DFT (r2SCAN) run on Zn24Se6S17 [I-4m2] finished: unit-cell volume = 1944 Å³, number of atoms in the cell = 94
PET-OMAD-S (machine-learned potential) run on Ba3MoO6 [C2/m] finished: conventional cell volume = 332.6 Å³, number of atoms in the cell = 20
DFT (PBEsol) run on intermetallic WCoIr [Imm2] finished: volume of the unit cell = 79.96 Å³, number of formula units Z = 2
r²SCAN+rVV10 run on Ni3TeSe [R3] finished: conventional cell volume (hexagonal axes) = 238.7 Å³, number of formula units Z = 3
DFT (LDA) run on CoAsS [Pca21] finished: unit cell volume = 163.3 Å³, number of formula units Z = 4
DFT (r2SCAN) run on SrGeO2(OH)2 [Fdd2] finished: unit cell volume (Z = 8) = 739.8 Å³
DFT (PBEsol) run on InBr3 (indium bromide) [C2/m] finished: unit cell volume (Z = 4) = 522.4 Å³, volume per atom = 32.65 Å³
DFT (PBEsol) run on YZn3Ni2 [Cmmm] finished: conventional cell volume (Z = 2) = 177.7 Å³